DFT results

r²SCAN predicts that Sc<sub>2</sub>Al (I4/mmm, No. 139) has an energy above the ground-state hull of 64 meV/atom, an E<sub>coh</sub> of 4.19 eV/atom, a DOS at E<sub>F</sub> of 0.94 per eV per atom, a bare linear specific-heat coefficient γ<sub>b</sub> of 6.63 mJ/(mol K²) and a crystallographic density D<sub>x</sub> of 3.04 g/cm3.

r²SCAN gives La6Cu2C (P21/c) an energy above the ground-state hull of 26 meV/atom, an E<sub>coh</sub> of 4.46 eV/atom, a DOS at E<sub>F</sub> of 0.86 per eV per atom, a bare linear specific-heat coefficient γ<sub>b</sub> of 18.27 mJ/(mol K²) and a crystallographic density D<sub>x</sub> of 6.23 g/cm3.

r²SCAN gives Ti2Rh5Pt (Pbam) an energy above the ground-state hull of 0.0 meV/atom, an E<sub>coh</sub> of 6.03 eV/atom, a DOS at E<sub>F</sub> of 0.62 per eV per atom, a bare linear specific-heat coefficient γ<sub>b</sub> of 11.68 mJ/(mol K²), a crystallographic density D<sub>x</sub> of 11.86 g/cm3 and an E<sub>form</sub> (SOC) of -0.744 eV/atom.

r²SCAN predicts that RbNaHg4 (P6/mmm) has an energy above the ground-state hull of 0.0 meV/atom, an E<sub>coh</sub> of 0.90 eV/atom, a DOS at E<sub>F</sub> of 0.40 per eV per atom, a bare linear specific-heat coefficient γ<sub>b</sub> of 5.64 mJ/(mol K²), a crystallographic density D<sub>x</sub> of 8.24 g/cm3 and an E<sub>form</sub> (SOC) of -0.301 eV/atom.

r²SCAN predicts that CaAg<sub>3</sub>O<sub>4</sub> (Pm-3n, No. 223) has an energy above the ground-state hull of 12 meV/atom, an E<sub>coh</sub> of 3.72 eV/atom, a DOS at E<sub>F</sub> of 0.35 per eV per atom, a bare linear specific-heat coefficient γ<sub>b</sub> of 6.56 mJ/(mol K²) and a crystallographic density D<sub>x</sub> of 6.64 g/cm3.

r²SCAN predicts that Na<sub>3</sub>Li<sub>3</sub>In<sub>2</sub>F<sub>12</sub> (Ia-3d, No. 230) has a C<sub>V</sub> at 50 K of 86 J/(mol K), a C<sub>V</sub> at 100 K of 214 J/(mol K), a C<sub>V</sub> at 200 K of 358 J/(mol K), a C<sub>V</sub> at 298 K of 420 J/(mol K), a C<sub>V</sub> at 600 K of 476 J/(mol K) and a C<sub>V</sub> at 1000 K of 490 J/(mol K).

r2SCAN+rVV10 gives La<sub>4</sub>ZrAs<sub>5</sub> (I4, No. 79) an energy above the ground-state hull of 56 meV/atom, an E<sub>coh</sub> of 5.50 eV/atom, a DOS at E<sub>F</sub> of 0.24 per eV per atom, a bare linear specific-heat coefficient γ<sub>b</sub> of 5.7 mJ/(mol K²) and a crystallographic density D<sub>x</sub> of 6.24 g/cm3.

r²SCAN gives MgTi<sub>5</sub>Ga<sub>3</sub> (P6<sub>3</sub>/mcm, No. 193) an energy above the ground-state hull of 46 meV/atom, an E<sub>coh</sub> of 4.14 eV/atom, a DOS at E<sub>F</sub> of 0.74 per eV per atom, a bare linear specific-heat coefficient γ<sub>b</sub> of 15.66 mJ/(mol K²) and a crystallographic density D<sub>x</sub> of 5.38 g/cm3.

r²SCAN gives Gd<sub>2</sub>CuZnAs<sub>2</sub>O<sub>2</sub> (P-4m2, No. 115) an energy above the ground-state hull of 0.0 meV/atom, an E<sub>coh</sub> of 5.04 eV/atom, a DOS at E<sub>F</sub> of 0.17 per eV per atom, a bare linear specific-heat coefficient γ<sub>b</sub> of 3.28 mJ/(mol K²) and a crystallographic density D<sub>x</sub> of 7.58 g/cm3.

r²SCAN gives CaZr<sub>2</sub>S<sub>4</sub> (Cmcm, No. 63) an energy above the ground-state hull of 66 meV/atom, an E<sub>coh</sub> of 5.58 eV/atom, a DOS at E<sub>F</sub> of 0.36 per eV per atom, a bare linear specific-heat coefficient γ<sub>b</sub> of 5.88 mJ/(mol K²) and a crystallographic density D<sub>x</sub> of 4.00 g/cm3.

r2SCAN, harmonic predicts that TiGa3 (Pm-3m) has a r2SCAN ratio of the top to the bottom of the first phonon gap (1 if gapless) of 1, a zero-point energy (r2SCAN) of 28.0 meV/atom and a S<sub>vib</sub>(298 K, r2SCAN) of 140.0 J/(mol K).

r²SCAN gives MnNi<sub>2</sub>Ir (I-4m2, No. 119) an energy above the ground-state hull of 50 meV/atom, an E<sub>coh</sub> of 5.10 eV/atom, a DOS at E<sub>F</sub> of 0.72 per eV per atom, a bare linear specific-heat coefficient γ<sub>b</sub> of 6.80 mJ/(mol K²), a crystallographic density D<sub>x</sub> of 12.52 g/cm3 and an E<sub>form</sub> (SOC) of -0.190 eV/atom.